DFT results

Compound; Space group; System; Theory; Refractive index at 589 nm, if that lies below the direct gap, on HSE06's bands; Birefringence at 589 nm, if that lies below the direct gap, on HSE06's bands
LuBi₂O₄Br; P4/mmm; wavelength: 589; HSE06 with independent particles, at 589 nm; 2.32; 0.075